Computed values

Crystal & Symmetry & Functional & Result \\
\hline
FeB-type MnB & Pnma & DFT (PBEsol) & volume of the conventional unit cell (8 atoms) 64.64 Å³; volume per atom 8.080 Å³ \\
AlSb & F-43m & PET-OMat-S (machine-learned potential) & unit cell volume 241.8 Å³; number of formula units Z 4; volume per atom 30.22 Å³ \\
Cs4RbAu4 & I4/m & DFT (r2SCAN) & volume of the conventional unit cell (Z = 2) 937.4 Å³; volume per atom 52.08 Å³ \\
Ac2Au3Al4Ge & P-4m2 & DFT (r2SCAN) & unit cell volume 217.1 Å³; number of formula units Z 1; volume per atom 21.71 Å³ \\
Hf2Sn & P6_3/mmc & r²SCAN+rVV10 & unit-cell volume (6 atoms) 126.5 Å³ \\
Rb4NaLiB2P4 & Cm & DFT (PBEsol) & volume of the unit cell 653.2 Å³; number of atoms in the cell 24; volume per atom 27.22 Å³ \\
TeIBr & P21/c & optB86b-vdW & conventional cell volume 465.6 Å³; number of atoms in the cell 12; volume per atom 38.80 Å³ \\
Pr2MgGeO6 & R-3 & hybrid DFT (HSE06) & cell volume V (hexagonal axes, Z = 3) 345.0 Å³ \\
La4PO4Cl & C2/m & DFT (PBE) & cell volume V (Z = 2) 415.7 Å³ \\
zinc germanium nitride & R-3m & DFT (r2SCAN) & volume of the unit cell (hexagonal axes, Z = 3) 113.9 Å³; volume per atom 9.488 Å³ \\
TaRh2Cu & Pmmm & DFT (PBEsol) & unit cell volume (4 atoms) 56.32 Å³; volume per atom 14.08 Å³ \\
B4 magnesium oxide & - & DFT (PBEsol) & volume of the unit cell 47.33 Å³; number of atoms in the cell 4; volume per atom 11.83 Å³ \\
AgHg2InSe4 & Ama2 & DFT (r2SCAN) & volume of the unit cell 923.8 Å³; number of formula units Z 4 \\
C6H12O2 & P-1 & r²SCAN+D3(BJ)-ATM & unit-cell volume (Z = 2) 332.6 Å³; volume per atom 8.314 Å³ \\
Ni7GaAs2 & I4/mmm & DFT (PBEsol) & unit cell volume 244.4 Å³; number of atoms in the cell 20 \\
Fr2K2OI2 & I4/mmm & DFT (r2SCAN) & volume of the unit cell (14 atoms) 587.8 Å³ \\
KYTe2 & R-3m & r²SCAN+rVV10 & unit cell volume (hexagonal axes) 419.4 Å³; number of formula units Z 3 \\
ZrTiSe4 & P-4m2 & PBE+D3(BJ) & cell volume 132.3 Å³; number of atoms in the cell 6 \\
V8Rh & I4/mmm & hybrid DFT (HSE06) & volume of the conventional unit cell (Z = 2) 233.3 Å³; volume per atom 12.96 Å³ \\
CaHf(BO3)2 & R-3 & hybrid DFT (HSE06) & unit cell volume (hexagonal axes, 30 atoms) 339.3 Å³; volume per atom 11.31 Å³ \\
mercuric oxide & P3_221 & r²SCAN+rVV10 & cell volume 96.54 Å³; number of atoms in the cell 6; volume per atom 16.09 Å³ \\
AcFeN2 & P4/nmm & r²SCAN+rVV10 & cell volume V (8 atoms) 115.4 Å³; volume per atom 14.43 Å³ \\
BiPd & P63/mmc & PET-MAD-S 1.6 (machine-learned potential) & unit cell volume (Z = 2) 90.57 Å³ \\
TiTeSe & P-3m1 & r²SCAN+rVV10 & volume of the unit cell 150.1 Å³; number of atoms in the cell 6; volume per atom 25.02 Å³ \\
RaFe2(PO4)2 & P-1 & r²SCAN+U & unit cell volume 167.4 Å³; number of formula units Z 1 \\
skippenite (Bi2Se2Te) & R-3m & PET-OMAD-S+D3(BJ) (machine-learned potential) & unit cell volume (hexagonal axes, Z = 3) 422.8 Å³ \\
LaTiAs2 & R-3m & DFT (r2SCAN) & unit cell volume (hexagonal axes) 272.4 Å³; number of atoms in the cell 12; volume per atom 22.70 Å³ \\
SrAl & P6_3/mmc & DFT (r2SCAN) & conventional cell volume 297.6 Å³; number of atoms in the cell 8 \\
CaZrTiN3 & P3m1 & r²SCAN+rVV10 & unit-cell volume (Z = 1) 70.56 Å³ \\
MgCu2Si & P6_3/mmc & DFT (PBE) & unit cell volume (8 atoms) 115.9 Å³ \\
Tl8Ru8O27 & P-4m2 & DFT (r2SCAN) & unit cell volume (43 atoms) 536.6 Å³ \\
LiBaBi & P-6m2 & rev-vdW-DF2 & cell volume V 102.2 Å³; number of atoms in the cell 3; volume per atom 34.06 Å³ \\